Simulation summary

Q: What does r²SCAN+D3(BJ) give for MgS [R3m] (remark: doubtful: it includes the strain energy of another functional's geometry)?
A: The ΔE (vs. P42/mnm phase) is -31.93 meV per atom.